Compound; Symmetry; Theory; Remark; Result
Li2TeS3; P21/c; r2SCAN meta-GGA; -; "B/G 1.36; P-wave velocity V_P 4.02 km s⁻¹; S-wave velocity V_S 2.45 km s⁻¹; mean sound speed 2.71 km s⁻¹; Θ_D 294 K; minimal lattice thermal conductivity (k_min) 0.66 W/m-K"
Ca4P8Sr; #12; r2SCAN meta-GGA; -; "B/G 1.37; P-wave velocity V_P 6.26 km s⁻¹; S-wave velocity V_S 3.81 km s⁻¹; mean sound speed 4.21 km s⁻¹; Θ_D 440 K; minimal lattice thermal conductivity (k_min) 0.95 W/m-K"
Pd5Sc4Zr; #123; r2SCAN meta-GGA; metallic, and in good metals electrons carry most of the heat; "B/G 3.38; P-wave velocity V_P 4.85 km s⁻¹; S-wave velocity V_S 2.24 km s⁻¹; mean sound speed 2.52 km s⁻¹; Θ_D 286 K; minimal lattice thermal conductivity (k_min) 0.76 W/m-K"
BiSb2Ti8; #12; r2SCAN meta-GGA; metallic, and in good metals electrons carry most of the heat; "B/G 2.20; P-wave velocity V_P 4.93 km s⁻¹; S-wave velocity V_S 2.63 km s⁻¹; mean sound speed 2.93 km s⁻¹; Θ_D 328 K; minimal lattice thermal conductivity (k_min) 0.80 W/m-K"
Ge2WZr2; #127; r2SCAN meta-GGA; metallic, and in good metals electrons carry most of the heat; "B/G 1.81; P-wave velocity V_P 5.55 km s⁻¹; S-wave velocity V_S 3.13 km s⁻¹; mean sound speed 3.48 km s⁻¹; Θ_D 397 K; minimal lattice thermal conductivity (k_min) 0.97 W/m-K"
CKN5O2; #14; r2SCAN meta-GGA; -; "B/G 2.85; P-wave velocity V_P 3.29 km s⁻¹; S-wave velocity V_S 1.61 km s⁻¹; mean sound speed 1.81 km s⁻¹; Θ_D 223 K; minimal lattice thermal conductivity (k_min) 0.62 W/m-K"
Ag2Sn2Sr; #139; r2SCAN meta-GGA; metallic, and in good metals electrons carry most of the heat; "B/G 3.78; P-wave velocity V_P 3.28 km s⁻¹; minimal lattice thermal conductivity (k_min) 0.39 W/m-K"
TiTaMnFe; F-43m; r2SCAN meta-GGA; metallic, and in good metals electrons carry most of the heat; "B/G 1.91; P-wave velocity V_P 6.10 km s⁻¹; S-wave velocity V_S 3.39 km s⁻¹; mean sound speed 3.77 km s⁻¹; Θ_D 473 K; minimal lattice thermal conductivity (k_min) 1.3 W/m-K"
Sr5Zn2Al; I4/mcm; r2SCAN meta-GGA; metallic, and in good metals electrons carry most of the heat; "B/G 1.72; P-wave velocity V_P 3.52 km s⁻¹; S-wave velocity V_S 2.01 km s⁻¹; mean sound speed 2.23 km s⁻¹; Θ_D 201 K; minimal lattice thermal conductivity (k_min) 0.38 W/m-K"
AsCo4Ge3La2; #99; r2SCAN meta-GGA; metallic, and in good metals electrons carry most of the heat; "B/G 1.75; P-wave velocity V_P 4.98 km s⁻¹; S-wave velocity V_S 2.84 km s⁻¹; mean sound speed 3.15 km s⁻¹; Θ_D 363 K; minimal lattice thermal conductivity (k_min) 0.89 W/m-K"
CrCs2F10H4; #14; r2SCAN+U; -; "B/G 2.55; P-wave velocity V_P 2.78 km s⁻¹; S-wave velocity V_S 1.41 km s⁻¹; mean sound speed 1.58 km s⁻¹; Θ_D 192 K; minimal lattice thermal conductivity (k_min) 0.52 W/m-K"
AuIn2Rh; #123; r2SCAN meta-GGA; metallic, and in good metals electrons carry most of the heat; "B/G 6.42; P-wave velocity V_P 3.55 km s⁻¹; S-wave velocity V_S 1.28 km s⁻¹; mean sound speed 1.45 km s⁻¹; Θ_D 164 K; minimal lattice thermal conductivity (k_min) 0.49 W/m-K"
AsIrS4; #12; r2SCAN+rVV10; -; "B/G 1.37; P-wave velocity V_P 4.12 km s⁻¹; S-wave velocity V_S 2.51 km s⁻¹; mean sound speed 2.77 km s⁻¹; Θ_D 308 K; minimal lattice thermal conductivity (k_min) 0.71 W/m-K"
La2PtZn; P21/m; r2SCAN meta-GGA; metallic, and in good metals electrons carry most of the heat; "B/G 4.57; P-wave velocity V_P 3.02 km s⁻¹; S-wave velocity V_S 1.24 km s⁻¹; mean sound speed 1.41 km s⁻¹; Θ_D 141 K; minimal lattice thermal conductivity (k_min) 0.35 W/m-K"
Cs2O14Te2U3; #2; r2SCAN meta-GGA; -; "B/G 1.52; P-wave velocity V_P 2.79 km s⁻¹; S-wave velocity V_S 1.65 km s⁻¹; mean sound speed 1.83 km s⁻¹; Θ_D 201 K; minimal lattice thermal conductivity (k_min) 0.46 W/m-K"
MoNi4Pt3; #139; r2SCAN meta-GGA; metallic, and in good metals electrons carry most of the heat; "B/G 2.62; P-wave velocity V_P 5.00 km s⁻¹; S-wave velocity V_S 2.52 km s⁻¹; mean sound speed 2.82 km s⁻¹; Θ_D 358 K; minimal lattice thermal conductivity (k_min) 1.0 W/m-K"